{"compound": "Fe4K2O7", "space_group": "#162", "method": "r2SCAN+U", "unit cell volume [Å³]": 161.3, "number of formula units Z": 1}
{"compound": "ZrS2", "space_group": "P21/c", "method": "DFT (PBEsol)", "cell volume [Å³]": 238.2, "number of atoms in the cell": 12}
{"compound": "Sn2CdPb3Te6", "space_group": "#38", "method": "MACE-MPA-0 (machine-learned potential)", "cell volume V (24 atoms) [Å³]": 806.2}
{"compound": "HfSe2", "space_group": "Pa-3", "method": "PBE+D3(BJ)", "unit cell volume (Z = 4) [Å³]": 279.2}
{"compound": "In5CuRh4", "space_group": "#83", "method": "r2SCAN+rVV10", "conventional cell volume [Å³]": 162.9, "number of atoms in the cell": 10, "volume per atom [Å³]": 16.29}
{"compound": "Rh3Hf2Sm", "space_group": "#123", "method": "DFT (r2SCAN)", "unit-cell volume [Å³]": 111.5, "number of formula units Z": 1}
{"compound": "ordered Sr0.5Ca0.5CuO2", "space_group": "#139", "method": "DFT-LDA", "unit-cell volume (16 atoms) [Å³]": 190.0}
{"compound": "SnFe3", "space_group": "#194", "method": "DFT (PBEsol)", "volume of the conventional unit cell (Z = 2) [Å³]": 105.5}